Computed values

Q: What does r²SCAN give for KV5Se8 (space group Cm)?
A: The stiffness coefficient c11 is 93.3 GPa, the stiffness coefficient c12 is 29.8 GPa, the stiffness coefficient c13 is 35.0 GPa, the stiffness coefficient c22 is 119 GPa, the stiffness coefficient c23 is 34.1 GPa and the stiffness coefficient c33 is 90.2 GPa.

Q: What does r2SCAN+rVV10 give for orthorhombic Ba2GaSbS5 (space group Pnma, No. 62)?
A: The stiffness coefficient c44 is 30.3 GPa, the stiffness coefficient c55 is 16.9 GPa and the stiffness coefficient c66 is 14.8 GPa.

Q: What does r2SCAN+U and HSE06 give for tetragonal SnNbMoO6 (space group P4_2nm, No. 102)?
A: The stiffness coefficient c11 is 260 GPa, the stiffness coefficient c12 is 195 GPa, the stiffness coefficient c13 is 155 GPa, the stiffness coefficient c33 is 428 GPa, the stiffness coefficient c44 is 82.7 GPa and the stiffness coefficient c66 is 207 GPa.

Q: What does r²SCAN give for CuPt2S4 (space group P2/m)?
A: The stiffness coefficient c11 is 179 GPa, the stiffness coefficient c12 is 70.7 GPa, the stiffness coefficient c13 is 69.1 GPa, the stiffness coefficient c22 is 186 GPa, the stiffness coefficient c23 is 66.3 GPa and the stiffness coefficient c33 is 144 GPa.

Task: estimate the r2SCAN+rVV10 result for K2Sn2Se5 (space group C2/c).
Answer: stiffness coefficient c11 37.3 GPa, stiffness coefficient c12 18.1 GPa, stiffness coefficient c13 24.5 GPa, stiffness coefficient c22 29.8 GPa, stiffness coefficient c23 18.0 GPa and stiffness coefficient c33 54.3 GPa

Task: estimate the r²SCAN result for Sr2MgPd4Si3 (space group P-4m2).
Answer: stiffness coefficient c11 135 GPa, stiffness coefficient c12 66.4 GPa, stiffness coefficient c13 83.3 GPa, stiffness coefficient c33 120 GPa, stiffness coefficient c44 44.3 GPa and stiffness coefficient c66 24.4 GPa

Q: What does r2SCAN+U give for Y2MgCoO6 (space group P21/c)?
A: The stiffness coefficient c11 is 291 GPa, the stiffness coefficient c12 is 140 GPa, the stiffness coefficient c13 is 117 GPa, the stiffness coefficient c22 is 268 GPa, the stiffness coefficient c23 is 121 GPa and the stiffness coefficient c33 is 303 GPa.

Task: estimate the r2SCAN+U result for monoclinic MgMnSi2O6 (space group C2/c, No. 15).
Answer: stiffness coefficient c46 -1.2 GPa

Task: estimate the r²SCAN result for orthorhombic BaPt2Ga5 (space group Immm, No. 71).
Answer: stiffness coefficient c11 134 GPa, stiffness coefficient c12 62.6 GPa, stiffness coefficient c13 33.5 GPa, stiffness coefficient c22 138 GPa, stiffness coefficient c23 40.7 GPa and stiffness coefficient c33 112 GPa

Task: estimate the r2SCAN+rVV10 result for C8H7NO4S (space group P-1).
Answer: stiffness coefficient c24 -13.2 GPa, stiffness coefficient c25 4.4 GPa, stiffness coefficient c26 -0.6 GPa, stiffness coefficient c34 -9.3 GPa, stiffness coefficient c35 8.1 GPa and stiffness coefficient c36 -2.4 GPa

Q: What does r²SCAN give for tetragonal CoPd5Se (space group P4/mmm, No. 123)?
A: The stiffness coefficient c11 is 208 GPa, the stiffness coefficient c12 is 123 GPa, the stiffness coefficient c13 is 130 GPa, the stiffness coefficient c33 is 188 GPa, the stiffness coefficient c44 is 60.8 GPa and the stiffness coefficient c66 is 63.5 GPa.

Q: What does r2SCAN+rVV10 give for Ga5As3Te3 (space group Pmm2)?
A: The stiffness coefficient c11 is 110 GPa, the stiffness coefficient c12 is 15.6 GPa, the stiffness coefficient c13 is 35.9 GPa, the stiffness coefficient c22 is 103 GPa, the stiffness coefficient c23 is 35.8 GPa and the stiffness coefficient c33 is 83.7 GPa.

Q: What does r²SCAN give for rhombohedral BaRh2Sn (space group R-3m, No. 166)?
A: The stiffness coefficient c11 is 150 GPa, the stiffness coefficient c12 is 64.7 GPa, the stiffness coefficient c13 is 23.8 GPa, the stiffness coefficient c33 is 89.3 GPa, the stiffness coefficient c44 is 14.3 GPa and the stiffness coefficient c14 is -2.7 GPa.

Task: estimate the r2SCAN+rVV10 result for MnSbSe2Br (space group Pnma).
Answer: stiffness coefficient c11 59.5 GPa, stiffness coefficient c12 28.8 GPa, stiffness coefficient c13 21.2 GPa, stiffness coefficient c22 82.7 GPa, stiffness coefficient c23 27.0 GPa and stiffness coefficient c33 52.2 GPa

Task: estimate the r²SCAN result for monoclinic Fe2Pt2Cu3 (space group C2/m, No. 12).
Answer: stiffness coefficient c46 2.5 GPa

Task: estimate the r²SCAN result for orthorhombic Zr6CoPt2 (space group Amm2, No. 38).
Answer: stiffness coefficient c44 32.5 GPa, stiffness coefficient c55 25.6 GPa and stiffness coefficient c66 34.5 GPa